formula	symmetry	functional	average net Bader charge per La atom [e]	average net Bader charge per Ni atom [e]	average net Bader charge per Al atom [e]	average net Bader charge per Sn atom [e]
La2Ni3AlSn4 intermetallic	P-4m2	DFT (r2SCAN)	1.49	-0.62	1.20	-0.58